Computed values

At the r2SCAN level, InZr2(PO4)3 (R-3c) shows a volume of the unit cell (hexagonal axes, Z = 6) of 1610 Å³ and a volume per atom of 14.91 Å³.